crystal & space group & functional & result \\
\hline
BaCaAu2P2 & P-3m1 & r²SCAN & resistivity times mean free path along worst axis 303 ×10⁻¹⁶ Ω m² \\
HfCr2Al5 & I4/mmm & r²SCAN & resistivity times mean free path along worst axis 28.7 ×10⁻¹⁶ Ω m² \\
ZnGa7Al4 & P-1 & r²SCAN & resistivity times mean free path along worst axis 7.47 ×10⁻¹⁶ Ω m² \\
TiSbS2 & R-3m & r²SCAN & resistivity times mean free path along worst axis 17.5 ×10⁻¹⁶ Ω m² \\
BaCa2Mg9 & R-3m & r²SCAN & resistivity times mean free path along worst axis 18.9 ×10⁻¹⁶ Ω m² \\
Ti4AlCO2 & P6_3/mmc & r²SCAN & resistivity times mean free path along worst axis 21.0 ×10⁻¹⁶ Ω m² \\
Pd2Zn5 & C2/c & r²SCAN & resistivity times mean free path along worst axis 13.5 ×10⁻¹⁶ Ω m² \\
Ni2PtS4 & Imma & r²SCAN & resistivity times mean free path along worst axis 35.7 ×10⁻¹⁶ Ω m²; spin polarisation of current 100 % \\
TiV6Al2 & C2/m & r²SCAN & resistivity times mean free path along worst axis 47.3 ×10⁻¹⁶ Ω m² \\
Ti4TaAl3 & P4/mmm & r²SCAN & resistivity times mean free path along worst axis 44.2 ×10⁻¹⁶ Ω m² \\
Ag2GeSbTe4 & P2/m & r2SCAN+rVV10 & resistivity times mean free path along worst axis 26.3 ×10⁻¹⁶ Ω m² \\
Cr2Pt9Ga & P4/mmm & r²SCAN & resistivity times mean free path along worst axis 15.9 ×10⁻¹⁶ Ω m²; spin polarisation of current 4 % \\
Y3Rh2Sn3 & Cmcm & r²SCAN & resistivity times mean free path along worst axis 33.7 ×10⁻¹⁶ Ω m² \\
PrAu3Al7 & R-3c & r²SCAN & resistivity times mean free path along worst axis 67.7 ×10⁻¹⁶ Ω m² \\
Mn3Pt12Sn & P4/mmm & r²SCAN & resistivity times mean free path along worst axis 18.7 ×10⁻¹⁶ Ω m²; spin polarisation of current 6 % \\
NbVSi & Pnma & r²SCAN & resistivity times mean free path along worst axis 25.7 ×10⁻¹⁶ Ω m² \\
Hf5TaCo6 & Immm & r²SCAN & resistivity times mean free path along worst axis 18.4 ×10⁻¹⁶ Ω m²; spin polarisation of current 31 % \\
Mn6FeCo5 & Immm & r²SCAN & resistivity times mean free path along worst axis 19.9 ×10⁻¹⁶ Ω m²; spin polarisation of current 83 % \\
MnPd2Au2 & C2/m & r²SCAN & resistivity times mean free path along worst axis 23.0 ×10⁻¹⁶ Ω m² \\
YScIr & P-62m & r²SCAN & resistivity times mean free path along worst axis 17.3 ×10⁻¹⁶ Ω m² \\
Nd2Re3Si5 & P4/mnc & r²SCAN & resistivity times mean free path along worst axis 94.8 ×10⁻¹⁶ Ω m² \\
MgPd3Sn & C2/c & r²SCAN & resistivity times mean free path along worst axis 20.8 ×10⁻¹⁶ Ω m² \\
La2Pt3GaAl4 & P-4m2 & r²SCAN & resistivity times mean free path along worst axis 37.6 ×10⁻¹⁶ Ω m² \\
Ti2AsSe2 & R-3m & r2SCAN+rVV10 & resistivity times mean free path along worst axis 75.5 ×10⁻¹⁶ Ω m² \\